{"compound": "MgFeNi2C", "space_group": "No. 123", "system": "[100] axis strained uniaxially by -0.5%", "method": "MACE-MPA-0 (machine-learned potential)", "lowest zone-centre optic mode frequency (negative when imaginary) [cm⁻¹]": 104.8}
{"compound": "SrCu4P2", "space_group": "No. 166", "method": "r²SCAN", "ρλ product along the least favorable axis [×10⁻¹⁶ Ω m²]": 39.4}
{"compound": "Cd2La2Sb2N", "space_group": "I4/mmm", "method": "GGA-PBEsol", "near-Fermi-level density of states (DOS, window half-width ≈ 0.2 eV) [states/eV per atom]": 0.382, "Hill shear modulus [GPa]": 30.02, "E_VRH [GPa]": 77.31, "stiffness matrix element C11 [GPa]": 95.35, "stiffness matrix element C12 [GPa]": 55.57, "stiffness matrix element C13 [GPa]": 29.60}
{"compound": "ZrCoPt2", "space_group": "No. 139", "system": "(100)-oriented surface, 7.8 Å slab", "method": "AM05", "electron work function [eV]": 3.90}